DFT results

| formula | space group | functional | remark | result |
|---|---|---|---|---|
| Si<sub>3</sub>Ge | P-4m2 | Tersoff (force field) | - | unit cell volume 82.56 Å³; number of formula units Z 1; volume per atom 20.64 Å³ |
| Li<sub>2</sub>YNpO<sub>6</sub> | R-3 | DFT (r2SCAN) | - | unit cell volume (hexagonal axes, 30 atoms) 375.3 Å³ |
| Ba2YTaF12 | C222 | DFT (LDA) | - | unit cell volume (Z = 2) 464.7 Å³; volume per atom 14.52 Å³ |
| CuTa2O6 | Cmmm | SevenNet-l3i5 (machine-learned potential) | - | unit cell volume 422.4 Å³; number of atoms in the cell 36 |
| CaSe<sub>3</sub> | P-42<sub>1</sub>m | DFT (r2SCAN) | - | unit cell volume (Z = 2) 193.4 Å³ |
| Mo<sub>16</sub>Ni<sub>31</sub>Sb | Fmm2 | DFT (r2SCAN) | - | unit cell volume 2350 Å³; number of atoms in the cell 192; volume per atom 12.24 Å³ |
| Hf<sub>2</sub>CP | P-3m1 | DFT (PBE) | - | unit cell volume (4 atoms) 61.10 Å³ |
| SrPd<sub>4</sub>Si<sub>4</sub> | I4/m | DFT (PBEsol) | - | unit cell volume 315.8 Å³; number of atoms in the cell 18 |
| orthorhombic LaScO<sub>3</sub> | Pnma | DFT (r2SCAN) | - | unit cell volume 266.4 Å³; number of atoms in the cell 20 |
| Cu<sub>3</sub>TiO<sub>6</sub> | C2/m | DFT (r2SCAN) | - | unit cell volume 406.0 Å³; number of formula units Z 4 |
| RbSrMgIn | F-43m | BEEF-vdW | - | unit cell volume 650.6 Å³; number of formula units Z 4; volume per atom 40.66 Å³ |
| MgCd<sub>2</sub>SSe<sub>2</sub> | Cmc2<sub>1</sub> | hybrid DFT (HSE06) | - | unit cell volume 643.1 Å³; number of atoms in the cell 24 |
| ordered Hf<sub>0.5</sub>Zr<sub>0.5</sub>SiO<sub>4</sub> | Cm | DFT (PBEsol) | - | unit cell volume 278.9 Å³; number of atoms in the cell 24 |
| SnC | Imm2 | r2SCAN+rVV10 | doubtful: it relaxed to a cell whose proportions differ from the given one's by over 8% | unit cell volume 253.0 Å³; number of atoms in the cell 16 |
| NaLi<sub>4</sub>NBr<sub>2</sub> | R-3m | PBE0-1/3 | - | unit cell volume (hexagonal axes) 392.5 Å³; number of atoms in the cell 24 |
| Pt<sub>5</sub>Ga<sub>3</sub> | Pbam | DFT (r2SCAN) | - | unit cell volume 238.1 Å³; number of formula units Z 2 |
| Ir<sub>3</sub>Fe<sub>3</sub>Cu<sub>2</sub> | Cmmm | DFT (r2SCAN) | - | unit cell volume (16 atoms) 207.2 Å³ |
| corundum-type In2O3 | R-3c | PBE+D3 | - | unit cell volume (hexagonal axes, Z = 6) 397.8 Å³; volume per atom 13.26 Å³ |
| KPdF<sub>3</sub> | Pm-3m | DFT (r2SCAN) | - | unit cell volume 77.55 Å³; number of formula units Z 1; volume per atom 15.51 Å³ |
| Ba<sub>2</sub>LiAgCu<sub>2</sub>As<sub>4</sub> | P-4m2 | SevenNet-0 (machine-learned potential) | - | unit cell volume 215.7 Å³; number of formula units Z 1 |
| YAl<sub>2</sub>Si<sub>2</sub> | P-3m1 | DFT (PBE) | - | unit cell volume 100.7 Å³; number of formula units Z 1; volume per atom 20.13 Å³ |
| YNi<sub>5</sub>Ge<sub>3</sub> | Pnma | DFT (r2SCAN) | - | unit cell volume 492.5 Å³; number of atoms in the cell 36 |
| In<sub>2</sub>TeS<sub>4</sub> | I4/m | DFT (PBEsol) | - | unit cell volume (14 atoms) 353.3 Å³; volume per atom 25.24 Å³ |
| CsBi<sub>3</sub>Se<sub>5</sub> | Pnma | r2SCAN-L | - | unit cell volume 1199 Å³; number of atoms in the cell 36 |